{"compound": "chalcopyrite InCuSe2", "method": "GGA-PBEsol", "unit cell volume [Å³]": 386.1, "number of atoms in the cell": 16, "volume per atom [Å³]": 24.13}
{"compound": "InBiPbTe4", "space_group": "I-4m2", "method": "GFN1-xTB (tight binding)", "volume of the conventional unit cell [Å³]": 430.1, "number of formula units Z": 2}